Ca₂UP₂O₁₀ in C2/m by PBEsol+U -> unit cell volume (30 atoms) 384.9 Å³, volume per atom 12.83 Å³
cesium zinc oxide Cs₂ZnO₂ in Ibam by PBEsol -> unit cell volume (Z = 4) 438.4 Å³
NaY2AgS4 in P2/m by r2SCAN -> volume of the conventional unit cell (8 atoms) 175.8 Å³
intermetallic ScAg in P4/nmm by PET-OMAD-S (machine-learned potential) -> unit cell volume 78.26 Å³, number of atoms in the cell 4, volume per atom 19.57 Å³
magnesium zirconium antimonide MgZrSb₂ in P3̄m1 by r2SCAN+rVV10 -> unit-cell volume 101.3 Å³, number of atoms in the cell 4
SiGeN₂O in P2₁ by SevenNet-l3i5 (machine-learned potential) -> conventional cell volume (10 atoms) 131.4 Å³
ordered Sr₀.₅Ca₀.₅Ag in Pmma by r2SCAN -> unit cell volume (8 atoms) 234.1 Å³
B1 ScN by r2SCAN -> cell volume (8 atoms) 91.77 Å³
CdZnHg2STe3 in Amm2 by PBEsol -> unit-cell volume (16 atoms) 484.0 Å³
pyrite-type SnO₂ by SevenNet-0 (machine-learned potential) -> volume of the unit cell 138.7 Å³, number of formula units Z 4
LaScB₂S₆ in R3̄ by PET-OMat-S+D3(BJ) (machine-learned potential) -> conventional cell volume (hexagonal axes) 645.0 Å³, number of atoms in the cell 30
intermetallic RuCuAl₂ in P4/mmm by PET-OMat-S (machine-learned potential) -> unit cell volume (Z = 1) 53.68 Å³
ZrSeH₂ in R3m by WC -> cell volume V (hexagonal axes, 12 atoms) 144.8 Å³, volume per atom 12.07 Å³
TaNbCo6 in P4/mmm by r2SCAN+rVV10 -> cell volume 93.30 Å³, number of formula units Z 1, volume per atom 11.66 Å³
BaPtTe in P63/mmc by r2SCAN -> volume of the conventional unit cell 175.1 Å³, number of formula units Z 2
orthorhombic LaInO3 in Pnma by HSE06 -> unit-cell volume 279.8 Å³, number of formula units Z 4
RbKAgNbO₄ in I4̄ by PBEsol -> unit cell volume (Z = 2) 315.6 Å³, volume per atom 19.73 Å³
molybdenum oxide MoO₃ in Cmcm by r2SCAN+rVV10 -> volume of the conventional unit cell (16 atoms) 196.4 Å³
scandium gallium silicide Sc₃GaSi in Pm3̄m by PBE+rVV10L -> volume of the unit cell 121.5 Å³, number of formula units Z 1
MgTl₂SiTeSe₃ in Cm by r2SCAN -> volume of the unit cell 459.5 Å³, number of formula units Z 2
Cr3Si-type Nb₃Rh by AM05 -> unit cell volume (8 atoms) 132.6 Å³
MgGaO(PO4) in C2/m by r2SCAN -> unit cell volume 378.2 Å³, number of formula units Z 4
barium silver tin sulfide BaAg₂SnS₄ in I222 by PBE -> unit cell volume (Z = 2) 417.1 Å³
intermetallic CaYMg₂ in P4/mmm by r2SCAN -> cell volume (4 atoms) 117.7 Å³
intermetallic SrNiCuAl in R3m by PBEsol -> volume of the unit cell (hexagonal axes) 238.3 Å³, number of atoms in the cell 12
BaSrS₂O₈ in R3̄ by HSE06 -> cell volume V (hexagonal axes) 535.5 Å³, number of formula units Z 3
SnPbHf2O6 in Amm2 by SevenNet-0 (machine-learned potential) -> conventional cell volume (Z = 2) 290.5 Å³
strontium lanthanum iodide SrLaI₄ in C2/c by PBE -> unit-cell volume (24 atoms) 968.2 Å³
LiBeAl₃(NO₂)F₁₃ in R3m by r2SCAN+rVV10 -> cell volume V (hexagonal axes) 1028 Å³, number of formula units Z 3
RaSrBiSbO₆ in F4̄3m by PET-MAD-S 1.6 (machine-learned potential) -> unit cell volume 634.4 Å³, number of atoms in the cell 40
lanthanum yttrium ruthenium arsenide LaYRu₄As₄ in C2/m by PBE -> cell volume V 367.3 Å³, number of formula units Z 2
intermetallic InGa₂ in I4/mmm by PET-MAD-S 1.6 (machine-learned potential) -> volume of the unit cell 124.1 Å³, number of formula units Z 2